Calculated properties

Within SevenNet-l3i5 (machine-learned potential), S4 Sn1 Ti1 in Imma, #74 is found to have a unit cell volume (24 atoms) of 542.2 Å³ and a volume per atom of 22.59 Å³.

Within HSE06 hybrid DFT, Ga2 Ge1 Se1 in I$\bar{4}$2d, #122 is found to have a unit cell volume (Z = 4) of 384.3 Å³.

Within r2SCAN meta-GGA, Ag1 Bi2 Y6 in P$\bar{6}$2m, #189 is found to have a unit cell volume of 263.6 Å³ and a number of formula units Z of 1.

Within r²SCAN+U, Be1 Fe2 O8 Si2 Zn1 in R3, #146 is found to have a unit cell volume (hexagonal axes, 126 atoms) of 1468 Å³ and a volume per atom of 11.65 Å³.